First-principles data

Q: What does r2SCAN+rVV10 give for AgZnGaTe3 (P-4)?
A: The bulk modulus B_0 is 50 GPa.

Task: estimate the HSE06 + SOC result for electrons in ZnPtO3 (R-3).
Answer: absolute Seebeck coefficient S(T = 600 K) at doping level N = 1e+18 cm⁻³ -744 μV K⁻¹, absolute Seebeck coefficient S(T = 600 K) at doping level N = 1e+19 cm⁻³ -545 μV K⁻¹, absolute Seebeck coefficient S(T = 600 K) at doping level N = 1e+20 cm⁻³ -348 μV K⁻¹ and absolute Seebeck coefficient S(T = 600 K) at doping level N = 1e+21 cm⁻³ -156 μV K⁻¹

Q: What does r2SCAN+rVV10 give for C20H10F8N2 (P21)?
A: The calculated E_g is 2.2 eV.

Q: What does r2SCAN give for As2Ni4Tb (P42/mnm)?
A: The D(E_F) is 0.73 per eV per atom.

Q: What does r2SCAN shifted to the HSE06 gap give for AgAuAl2O4 (P-6m2)?
A: The calculated absorption threshold measured from the band-gap energy is 1.22 eV, the photon energy hν at the 10 per micron onset of direct absorption is 2.92 eV, the α at 589 nm (direct transitions only) is 0.00 per μm and the ideal PCE at 0.5 μm absorber thickness (direct transitions only) is 4.1 %.

Task: estimate the r2SCAN + SOC result for free carriers (electrons) in B6In4O15 (R3).
Answer: maximum S²σ/τ at 300 K 3.1 ×10¹⁰ W/(m K² s), maximum S²σ/τ at 600 K 8.4 ×10¹⁰ W/(m K² s) and maximum S²σ/τ at 900 K 15 ×10¹⁰ W/(m K² s)

Task: estimate the PBEsol result for As4BeHgSn2 (I-4).
Answer: G_Hill 31.03 GPa, Hill Young's modulus E_H 79.56 GPa, single-crystal elastic constant C11 87.49 GPa, single-crystal elastic constant C12 47.49 GPa, single-crystal elastic constant C13 46.62 GPa and single-crystal elastic constant C33 90.79 GPa

Q: What does MS-PBEl give for chalcopyrite As2GeMg (at 3 GPa)?
A: The cell volume per atom is 24 Å^3/atom.

Q: What does r2SCAN+rVV10 give for NiPSe3 (C2/m)?
A: The relative change in cell parameter a (%) for a relative volume change of 1% is 0.14, the Δb/b (%) per 1% ΔV/V is 0.13 and the % change in c per 1% change in cell volume is 0.69.

Task: estimate the r2SCAN + SOC result for mobile holes (h⁺) in Ag2Ba3P4Zn2 (P-3m1) (remark: The undoped crystal's own electrons and holes change the coefficient by 10 μV/K or more up to 10²⁰ per cm³ at 300 K, up to 10²⁰ at 600 K and up to 10²⁰ at 900 K, and the second set's often at heavier doping and lower temperature too. Those values hang on the overlap, and on giving electrons and holes the same relaxation time. r2SCAN can close a real gap).
Answer: absolute Seebeck coefficient S(T = 600 K) at doping level N = 1e+20 cm⁻³ 34 μV K⁻¹ and absolute Seebeck coefficient S(T = 600 K) at doping level N = 1e+21 cm⁻³ 42 μV K⁻¹

Q: What does r2SCAN give for Fe2GaSc6 (Immm)?
A: The smallest iron–iron separation d_min is 2.17 Å, the Sc–Fe nearest-neighbor distance is 2.62 Å and the Sc–Ga nearest-neighbor distance is 2.85 Å.

Q: What does r2SCAN give for Ca4InRh (P-1) (no spin)?
A: The enthalpy of formation is -0.4 eV atom⁻¹.

Task: estimate the r2SCAN result for AlCuGa2Ir2Zr3 (Amm2).
Answer: number of electrons in occupied 4s states per Ga atom 1.2, mean energy of the filled gallium 4s states measured from the Fermi level -7.08 eV, number of electrons in occupied 4p states per Ga atom 2.4, mean energy of the filled gallium 4p states measured from the Fermi level -3.24 eV, number of electrons in occupied 3p states per Al atom 2.4 and mean energy of the filled aluminum 3p states measured from the Fermi level -3.33 eV

Q: What does r2SCAN give for PtSi on Si(110), with segregated Ga?
A: The interface energy is 0.66 J m-2.

Task: estimate the HSE06 result for Ca2Rb2Se6U (C2/m).
Answer: calculated smallest valence-to-conduction band separation at the same k-point 2.13 eV, calculated band-gap energy (incl. SOC) 1.90 eV and calculated min. direct gap (incl. SOC) 1.90 eV

Q: What does r2SCAN give for In5Ti4V2 (P2/m)?
A: The number of electrons in occupied 5p states per In atom is 2.3 and the mean energy of the filled indium 5p states measured from the Fermi level is -3.07 eV.

Q: What does HSE06 give for CaCd2Se4Zn (R3m)?
A: The calculated minimum direct energy gap is 1.777 eV.

Task: estimate the HSE06 result for Ca5Mn8O23Sr3 (Pm).
Answer: magnitude of the largest Mn magnetic moment within atomic spheres 2.94 μ_B

Task: estimate the r2SCAN result for CSi (P-4m2).
Answer: density of states within about 0.2 eV of the Fermi energy 0.231 states/eV per atom

Q: What does HSE06 give for CdGa2Se2 (R-3m)?
A: The calculated E_g is 0.5 eV.

Task: estimate the r2SCAN result for the (10-11) face of Ir2P2Sr (P3221) (outermost layer half a plane of Ir, subsurface P, Ir and P).
Answer: work function φ 4.1 eV

Q: What does r2SCAN+rVV10 give for non-crystalline Zr-Ti-Al-O (cation ratio Zr:Ti:Al = 56:23:21) (remark: a learned potential made the glass; this method failed its lab check; its conductivities tend to be low)?
A: The vibrational thermal conductivity at 100 K in the Allen–Feldman model is 0.490 W/(m K), the vibrational thermal conductivity at 150 K in the Allen–Feldman model is 0.716 W/(m K), the vibrational thermal conductivity at 200 K in the Allen–Feldman model is 0.881 W/(m K), the vibrational thermal conductivity at 250 K in the Allen–Feldman model is 1.00 W/(m K), the vibrational thermal conductivity at 400 K in the Allen–Feldman model is 1.19 W/(m K) and the vibrational thermal conductivity at 500 K in the Allen–Feldman model is 1.25 W/(m K).

Q: What does r2SCAN+rVV10 give for a Cu2ZnSnSe4(100) (I-4)/PbTiO3(100) (P4mm) stack?
A: The interfacial work of separation is 0.343 J m-2, the shortest distance across the interface is 2.82 Å and the interface dipole potential is -0.655 eV.

Task: estimate the r2SCAN+rVV10 result for I6K2Te (P21/c).
Answer: formation energy relative to the convex hull 0.0 meV/atom, E_coh 2.31 eV atom⁻¹, ρ 4.34 g cm⁻³ and formation energy with SOC -0.845 eV atom⁻¹

Task: estimate the PET-OMAD-S+D3(BJ) (machine-learned potential) result for Cu3TaSe3Te (R3m).
Answer: softest optical mode frequency at q = 0 (negative if unstable) 61.73 1/cm, lattice thermal conductivity at 300 K, averaged over x, y and z 4.157 W/(m K), in-plane (⊥ c) lattice thermal conductivity at 300 K 4.030 W/(m K), κ_L along the c axis at 300 K 4.409 W/(m K) and directionally averaged lattice thermal conductivity at 300 K without isotope scattering 4.198 W/(m K)

Q: What does r2SCAN give for Ti3VAl2 (P-3m1)?
A: The bulk modulus B_0 is 115 GPa.

Q: What does r2SCAN give for HfSSb (C2/m)?
A: The product of resistivity and electron mean free path along the least favourable axis is 106 ×10⁻¹⁶ Ω m².

Task: estimate the r2SCAN result for HORb (Cmc21).
Answer: elastic modulus c11 51.1 GPa, elastic modulus c12 10.4 GPa, elastic modulus c13 20.8 GPa, elastic modulus c22 41.2 GPa, elastic modulus c23 19.7 GPa and elastic modulus c33 42.3 GPa

Q: What does r2SCAN+rVV10 give for IrTa9S20 (P-1)?
A: The sliding energy barrier is 2.34 meV Å⁻² and the sliding barrier ΔE_slide (larger value if there are two inequivalent gaps) is 2.34 meV Å⁻².

Q: What does r2SCAN give for SrCu7O12 (Im-3)?
A: The shear modulus of elasticity is 77.8 GPa, the Young modulus is 206 GPa, the Poisson ratio is 0.32, the ρ is 6.29 g cm⁻³, the hydrostatic bulk modulus is 193 GPa and the A_U is 0.00.

Task: estimate the r2SCAN+SOC result for BaS4SrTi (P21/m).
Answer: enthalpy of formation -2.1 eV atom⁻¹

Q: What does HSE06 give for KCeVCl6 (P-31c)?
A: The magnitude of the largest V magnetic moment within atomic spheres is 2.50 μ_B and the magnitude of the largest Ce magnetic moment within atomic spheres is 0.99 μ_B.